DFT-r2SCAN run on NiW3B3 [Cmcm] finished: R at λ = 450 nm = 53 %, R at λ = 550 nm = 55 %, R at λ = 633 nm = 56 %, R at λ = 650 nm = 56 %
DFT-r2SCAN run on Bi2SnTi6 [P-62m] finished: R at λ = 450 nm = 43 %, R at λ = 550 nm = 46 %, R at λ = 633 nm = 46 %, R at λ = 650 nm = 48 %